Task: estimate the DFT-r2SCAN result for Sc4IrAl (F-43m).
Answer: C11 148 GPa, C12 54.7 GPa and C44 28.0 GPa